Calculated properties

## MgPd2Si (space group Fm-3m)
r²SCAN results
volume of the conventional unit cell (16 atoms): 229.6 Å³
volume per atom: 14.35 Å³

## Ba2KSbO (space group P4/mmm)
r²SCAN results
volume of the conventional unit cell: 154.0 Å³
number of atoms in the cell: 5
volume per atom: 30.79 Å³

## AlLiRb2H6 (space group Fm-3m)
HSE results
volume of the conventional unit cell: 524.6 Å³
number of formula units Z: 4

## BiSbGa2Te6 (space group Pm)
PBE+D3(BJ) results
volume of the conventional unit cell: 291.0 Å³
number of formula units Z: 1

## PdBaH2 (space group R-3m)
PET-OMat-S (machine-learned potential) results
volume of the conventional unit cell (hexagonal axes, 12 atoms): 248.3 Å³
volume per atom: 20.69 Å³

## CdTi2I4 (space group C2/m)
SOGGA results
volume of the conventional unit cell: 437.2 Å³
number of atoms in the cell: 14

## C10H6Cu3N16O4 (space group P2_1/c)
r²SCAN+rVV10 results
volume of the conventional unit cell (Z = 2): 844.7 Å³

## Co3Fe2Mn2 (space group Cm)
r²SCAN results
remark: doubtful
volume of the conventional unit cell (14 atoms): 169.0 Å³